Task: estimate the DFT-HSE06 result for SrTa$_2$V$_2$O$_{11}$ (Cm).
Answer: computed largest gap near E$_F$ 4.196 eV and computed highest occupied to lowest unoccupied eigenvalue gap 4.196 eV